Calculated properties

BiScSe2Te in R3m, #160; DFT (LDA); cell volume (hexagonal axes): 399.3 Å³; number of formula units Z: 3
face-centered cubic palladium; PET-MAD-S 1.6 (machine-learned potential); cell volume (4 atoms): 59.55 Å³
Mg4Hg4TeSSe6 in Cm, #8; DFT-r2SCAN; cell volume (32 atoms): 901.2 Å³; volume per atom: 28.16 Å³
bcc platinum; PET-OMAD-S (machine-learned potential); cell volume: 30.40 Å³; number of atoms in the cell: 2
Np2Zn17 in R-3m, #166; DFT-r2SCAN; cell volume (hexagonal axes, 57 atoms): 897.8 Å³
HfTiTaN3 in P3m1, #156; PET-OMat-S (machine-learned potential); cell volume: 64.24 Å³; number of formula units Z: 1; volume per atom: 10.71 Å³
Yb5Si3O12S in P6_3/m, #176; DFT-r2SCAN; cell volume (42 atoms): 530.9 Å³
Nb2Ti2CN3 in P2/m, #10; DFT-PBEsol; cell volume: 80.37 Å³; number of formula units Z: 1
D022 tantalum trialuminide in I4/mmm, #139; PET-OMat-S (machine-learned potential); cell volume (Z = 2): 128.0 Å³
Cs2OsCl6 in I4/mmm; r2SCAN+rVV10; cell volume (18 atoms): 519.8 Å³
W2CoSi in F-43m, #216; PET-OMat-S (machine-learned potential); cell volume (Z = 4): 223.4 Å³
CsHf2Zr3N6 in P-3m1, #164; DFT-r2SCAN; cell volume (Z = 1): 163.7 Å³
MnZn2P2 in P-3m1, #164; r2SCAN+rVV10; cell volume: 83.20 Å³; number of atoms in the cell: 5
PdPt2S6 in P-3m1, #164; r2SCAN+rVV10; cell volume: 166.5 Å³; number of atoms in the cell: 9
Y3Co2Sn3 in C2/m; DFT-r2SCAN; cell volume: 356.0 Å³; number of atoms in the cell: 16; volume per atom: 22.25 Å³
hexagonal antiperovskite BiBa3N; WC; cell volume (Z = 2): 330.7 Å³
lithium trihydrogen selenite in Pc, #7; vdW-DF3-opt2; cell volume: 254.4 Å³; number of atoms in the cell: 24; volume per atom: 10.60 Å³
Ba2La2CuAgO8 in Amm2, #38; DFT-PBEsol (remark: doubtful: it relaxed to a cell whose proportions differ from the given one's by over 8%); cell volume: 403.2 Å³; number of atoms in the cell: 28
YSc2Zn6 in P6/mmm, #191; DFT-r2SCAN; cell volume: 162.7 Å³; number of atoms in the cell: 9; volume per atom: 18.08 Å³
Co2Zn2Ge in P-3m1, #164; optB88-vdW; cell volume (5 atoms): 68.63 Å³; volume per atom: 13.73 Å³
Au2S3I in R-3m, #166; SevenNet-l3i5 (machine-learned potential); cell volume (hexagonal axes, 36 atoms): 905.7 Å³
Nb5Mo in P4/mmm, #123; DFT-PBEsol; cell volume (Z = 1): 102.5 Å³
Ba2CaSeO6 in Fm-3m, #225; DFT-PBEsol; cell volume (40 atoms): 544.8 Å³
cubic cesium tin bromide in Pm-3m, #221; PET-OMat-S (machine-learned potential); cell volume (5 atoms): 205.6 Å³
CrNiIr2 in P4/mmm, #123; DFT-r2SCAN; cell volume: 51.80 Å³; number of formula units Z: 1
Ag4Hg2Si2Te5Se3 in P1, #1; DFT-PBEsol; cell volume (16 atoms): 450.9 Å³; volume per atom: 28.18 Å³
Sn3S2Se4 in C2/m, #12; r2SCAN+D3(BJ)-ATM; cell volume: 459.3 Å³; number of formula units Z: 2; volume per atom: 25.52 Å³
Sr2CdBi2 in Cmc2_1, #36; DFT-PBEsol; cell volume: 683.6 Å³; number of formula units Z: 4
KScZr2O6 in P4/mmm, #123; MACE-MPA-0+D3(BJ) (machine-learned potential); cell volume: 138.5 Å³; number of atoms in the cell: 10
Cs4HgP2 in R-3m, #166; PET-OMAD-S (machine-learned potential); cell volume (hexagonal axes, Z = 3): 900.6 Å³
LaRu2B2 in Fddd, #70; DFT-r2SCAN; cell volume: 604.8 Å³; number of formula units Z: 8
α-nickel(II) sulfide; DFT-r2SCAN; cell volume: 52.68 Å³; number of formula units Z: 2; volume per atom: 13.17 Å³